We ran MACE-MPA-0 (machine-learned potential) on Ag₂AlGaS₄ (space group No. 121) and found that its unit cell volume is 349.8 Å³ and its number of formula units Z is 2.
We ran r2SCAN on Fe3RhPd2 (space group Pmm2) and found that its unit cell volume is 163.7 Å³ and its number of atoms in the cell is 12.
When Pd₂IrO₆ (space group No. 136) is calculated with PBEsol, the unit cell volume is 192.8 Å³ and the number of atoms in the cell is 18.
When Mg₃Cd₂O₅ (space group No. 166) is calculated with SevenNet-0 (machine-learned potential), the unit cell volume (hexagonal axes) is 337.5 Å³ and the number of formula units Z is 3.
When stannite Cu₂MnSnS₄ (space group No. 121) is calculated with PBEsol, the unit cell volume is 313.1 Å³ and the number of formula units Z is 2.
We ran PBEsol on La₂Pt (space group No. 62) and found that its unit cell volume is 329.4 Å³ and its number of atoms in the cell is 12.
When CaSnPb3S5 (space group Imm2) is calculated with r²SCAN+rVV10, the unit cell volume is 505.7 Å³, the number of atoms in the cell is 20 and the volume per atom is 25.29 Å³.
When benitoite-type BaZrSi₃O₉ is calculated with PBE, the unit cell volume is 411.8 Å³ and the number of atoms in the cell is 28.
When Ga₂S₂Se (space group No. 109) is calculated with PBEsol, the unit cell volume (Z = 4) is 488.4 Å³.
We ran r2SCAN on BaNF (space group No. 12) and found that its unit cell volume (12 atoms) is 228.7 Å³ and its volume per atom is 19.06 Å³.
We ran r²SCAN+D3(BJ) on Al₄NAs₃ (space group No. 25) and found that its unit cell volume (8 atoms) is 150.0 Å³.
We ran PET-OMat-S (machine-learned potential) on CuSn₂Sb₃ (space group No. 9) and found that its unit cell volume (Z = 4) is 786.7 Å³.